Computed values

[r2SCAN meta-GGA] La3Pt4Ga4 (001) (No. 71), La-terminated, with 2 Ga beneath: WF = 2.9 eV
[r2SCAN meta-GGA] TiGeSi (No. 63): absorption cross section per unit volume of a small sphere in water from 400 to 700 nm = 8.6 μm²/μm³, absorption cross section per unit volume of a small sphere in water from 700 to 1350 nm = 3.8 μm²/μm³
[r2SCAN+U] MnSnGeO6 (No. 102), T/K = 600: median mean free path Λ of thermal energy carriers = 31 nm, thermal-conductivity-weighted median phonon group velocity = 4.1 km/s, κ-weighted median phonon relaxation time = 6.9 ps
[PET-OMat-S (machine-learned potential)] Nb2GaC MAX phase (No. 194), +0.8% axial strain in the [11-20] direction: energy difference ΔE with respect to the unstrained lattice = 0.630 meV/atom, uniaxial stress (tension positive) = 1.692 GPa
[r2SCAN+rVV10] La2ZnSb4 (No. 115) (remark: metallic, and in good metals electrons carry most of the heat): B/G ratio = 1.91, longitudinal elastic wave velocity (vl) = 3.93 km/s, transverse acoustic velocity = 2.18 km/s, Debye velocity = 2.43 km/s, Debye temperature = 237 K, minimum lattice contribution to the thermal conductivity = 0.50 W/(m·K)
[MACE-MPA-0 (machine-learned potential)] ordered Nb2In0.5Ga0.5 (No. 12): cell volume per atom = 18 A^3/atom
[r2SCAN with HSE06 band edges] SrBe2N2 (No. 140), H interstitial defect, at the allowed chemical potentials that minimize its formation energy: formation energy E_f of the defect with charge +1 for a Fermi level at the top of the valence band = -0.56 eV, formation energy E_f of the defect with charge -1 for a Fermi level at the top of the valence band = 3.87 eV
[r2SCAN meta-GGA] Co2AuS4 (No. 227): interband part of Im ε(ω) at a photon energy of 0.5 eV = 44, interband part of Im ε(ω) at a photon energy of 0.75 eV = 5.9, interband part of Im ε(ω) at a photon energy of 1 eV = 4.0, interband part of Im ε(ω) at a photon energy of 1.25 eV = 8.4, interband part of Im ε(ω) at a photon energy of 1.5 eV = 16, interband part of Im ε(ω) at a photon energy of 2 eV = 18
[r2SCAN meta-GGA] Ta2NiIr (No. 123): resistivity–mean free path product along the worst axis = 7.72 ×10⁻¹⁶ Ω m²
[HSE06 hybrid DFT] Ba2La2Se5 (No. 64): calculated minimum direct band gap = 2.15 eV, calculated band gap in the presence of spin-orbit coupling = 1.99 eV, calculated smallest direct gap including spin–orbit coupling (SOC) = 2.02 eV
[r2SCAN+rVV10 with HSE06 band edges] Rb2SrThS4 (No. 10), S vacancy, lattice site 2m, (x, y, z) = (0.26, 0, 0.7), growth environment most conducive to this defect (remark: further charges may be stable): defect formation enthalpy with the Fermi energy at midgap = -0.37 eV
[r2SCAN meta-GGA] Ce2PuO6 (No. 164): formation energy relative to the convex hull = 3 meV/atom, density = 8.60 g/cc, formation energy per atom including spin-orbit coupling = -3.687 eV per atom
[HSE06 hybrid DFT] Mg2HgSe3 (Cc): calculated band gap = 2.2 eV
[PET-OMat-S (machine-learned potential)] Ag4CuSi (P4/mmm): lowest optical-branch frequency at the BZ center (negative for an imaginary mode) = 69.73 cm^-1
[r2SCAN meta-GGA] Ga0.633Ru0.367As (No. 216), random solid solution: enthalpy of mixing = 118.8 meV/atom, regular solution parameter Ω = 1.023 eV per shared site, spin magnetisation per atom = 0.00 μ_B/atom, density = 5.92 g/cc, unit-cell volume increase over the Vegard value = 0.9 %
[r2SCAN meta-GGA] ThSn2 (No. 63) (remark: metallic, and in good metals electrons carry most of the heat): B/G ratio = 1.78, longitudinal elastic wave velocity (vl) = 3.83 km/s, transverse acoustic velocity = 2.17 km/s, Debye velocity = 2.41 km/s, Debye temperature = 235 K, minimum lattice contribution to the thermal conductivity = 0.49 W/(m·K)
[r2SCAN with spin–orbit coupling] ZrSe2 (No. 11): valence-band spin splitting Δv = 0.00 meV, valence-band spin-splitting strength αv = 0.00 eV Å, CB spin splitting = 0.00 meV, conduction band spin splitting parameter αc = 0.00 eV Å
[r2SCAN shifted to the HSE06 gap with spin–orbit coupling] Ba4BiTe2Br (No. 139): refractive index in the long-wavelength limit = 2.64, optical dielectric constant = 6.95, index of refraction n for 589 nm light = 2.74, static electronic birefringence = 0.120, refractive-index anisotropy at 589 nm = 0.101, E_onset (direct absorption, α = 1/μm) = 0.79 eV
[r2SCAN meta-GGA] CaY2As2 (P4/mbm): intraband plasma frequency = 1.43 eV, Fermi-surface rms average of vF = 3.52 ×10⁵ m/s, interconnect figure of merit ρλ = 89.4 ×10⁻¹⁶ Ω m², lowest plasma frequency ωp = 1.13 eV, Drude plasma energy (maximum over directions) = 1.56 eV, resistivity scaling figure of merit ρλ for the best axis = 76.7 ×10⁻¹⁶ Ω m²
[r2SCAN meta-GGA] GdBiO4 (No. 15), T/K = 600: frequency below which phonons contribute 50% of κL in 100 nm grains = 68 cm^-1, frequency below which phonons contribute 90% of κL in 100 nm grains = 341 cm^-1
[r2SCAN shifted to the HSE06 gap with spin–orbit coupling] ordered Mg0.5Hg0.5Te (No. 160): calculated absorption onset energy minus bandgap = 0.00 eV, E_onset (direct absorption, α = 10/μm) = 1.96 eV, direct-transition absorption coefficient α(589 nm) = 10 per μm, ideal solar conversion efficiency of a 0.5 micron thick PV cell without phonon-assisted absorption = 24.2 %
[GGA-PBEsol] InPdCu2Sn8 (I4/mmm): DOS within ~0.4 eV of EF = 0.461 states/eV per atom, elastic tensor component C11 = 82.07 GPa, elastic tensor component C12 = 58.94 GPa, elastic tensor component C13 = 56.51 GPa, elastic tensor component C33 = 93.49 GPa, elastic tensor component C44 = -1.96 GPa
[r2SCAN meta-GGA] BaY2Ge3O10 (No. 11) (remark: without LO-TO splitting): highest optical phonon frequency at Γ = 855 cm^-1
[r2SCAN+rVV10] Fd-3m Ge(110) on P-4m2 Ga2AsP(100) [zincblende (110)], fit 3: work of separation W_sep = 1.56 J/m^2, distance between the closest film and substrate atoms = 2.39 Å, dipole at the interface = 0.04 eV
[r2SCAN+U] Ga4V2O9 (C2/m): cell volume per atom = 11 A^3/atom
[r2SCAN with HSE06 band edges] MoTeO6 (No. 148), Te self-interstitial, chemical potential limit: equilibrium with host decomposition phases (remark: further charges may be stable): defect formation enthalpy with the Fermi energy at midgap = -3.05 eV
[r2SCAN+U] Ca2AlVO5 (No. 8): bulk modulus B = 144 GPa
[r2SCAN with HSE06 band edges] Ca2TiO4 (No. 62), Ti on the Ca site, 4a (0, 0, 0) (remark: further charges may be stable): 300 K emission peak width (FWHM) for capture of a VBM hole by the +1 charge state = 0.66 eV
[r2SCAN+rVV10] RbCrSnSe4 (No. 6): B/G ratio = 1.76, longitudinal elastic wave velocity (vl) = 3.50 km/s, transverse acoustic velocity = 1.99 km/s, Debye velocity = 2.21 km/s, Debye temperature = 214 K, minimum lattice contribution to the thermal conductivity = 0.44 W/(m·K)
[r2SCAN meta-GGA] ZrPd5Al4 (No. 123): wavelength of the dip in reflectivity = 440 nm, reflectance at the dip minimum = 26 %
[HSE06 hybrid DFT] YIr2O6 (No. 162): calculated band gap = 0.8 eV
[r2SCAN+rVV10] cubic CoSi2 (110) on an orthorhombic Sb2S3 (101) substrate: shortest nearest-neighbor distance across the interface = 2.14 Å, interfacial dipole energy = -0.55 eV